Y4Te2SeS4 (C2/m) was studied in r²SCAN+rVV10, where its root mean square displacement (RMSD) of Se along the crystallographic a axis at 298 K equals 0.174 Å, its RMS atomic displacement (Se, b axis, 298 K) equals 0.086 Å, its √⟨u_c²⟩ of Se at 298 K equals 0.174 Å, its root mean square displacement (RMSD) of S along the crystallographic a axis at 298 K equals 0.083 Å, its RMS atomic displacement (S, b axis, 298 K) equals 0.097 Å and its √⟨u_c²⟩ of S at 298 K equals 0.083 Å.